Calculated properties

VMoNi4 (space group C2/m, No. 12)
functional: PET-OMat-S (machine-learned potential)
volume of the conventional unit cell: 142.2 Å³
number of formula units Z: 2

In7NAs3P3 (space group R3m, No. 160)
functional: MACE-MPA-0 (machine-learned potential)
conventional cell volume (hexagonal axes): 1102 Å³
number of formula units Z: 3

potassium peroxydicarbonate (KCO3) (space group P-1, No. 2)
functional: r²SCAN
unit cell volume: 156.0 Å³
number of atoms in the cell: 10

Rb2BeO2 (space group Ibam, No. 72)
functional: HSE
conventional cell volume: 351.9 Å³
number of formula units Z: 4